Calculated properties

EuPO4 [P21/c] | optB86b-vdW | unit-cell volume (Z = 4): 288.5 Å³
InVF6 [R-3] | r²SCAN | unit-cell volume (hexagonal axes): 324.5 Å³ | number of formula units Z: 3